When HfO2: polar orthorhombic HfO2 with 2 Si added, and 2 Hf and 1 O removed, in charge state +2, structure ab9f2a is calculated with PBEsol, the energy change from the start is -0.64 eV. When GaN: GaN with 1 Mg, 2 O and 1 H added, and 1 N removed, in charge state −2, structure f4dca0 is calculated with r2SCAN, the energy change from the start is -3.16 eV.